Calculated properties

According to DFT-r2SCAN, Tb3Si2S8I [C2/c, #15] (absolute temperature 600 K) has a lattice thermal conductivity (κ_l) along [100] of 0.43 W/(m·K), a lattice thermal conductivity κ_l in the b direction of 0.52 W/(m·K) and a phonon thermal conductivity parallel to c of 0.61 W/(m·K).